When double perovskite La₂ZnRhO₆ is calculated with DFT-r2SCAN, the vibrational entropy (50 K) is 17 J/(mol K), the vibrational entropy (100 K) is 62 J/(mol K), the vibrational entropy (200 K) is 155 J/(mol K), the vibrational entropy (298 K) is 230 J/(mol K), the vibrational entropy (600 K) is 387 J/(mol K) and the vibrational entropy (1000 K) is 510 J/(mol K).
When ordered RuSb₁.₅P₀.₅ in Pm is calculated with DFT-r2SCAN, the vibrational entropy (50 K) is 6.6 J/(mol K), the vibrational entropy (100 K) is 27.0 J/(mol K), the vibrational entropy (200 K) is 64.5 J/(mol K), the vibrational entropy (298 K) is 91.2 J/(mol K), the vibrational entropy (600 K) is 141.3 J/(mol K) and the vibrational entropy (1000 K) is 179.1 J/(mol K).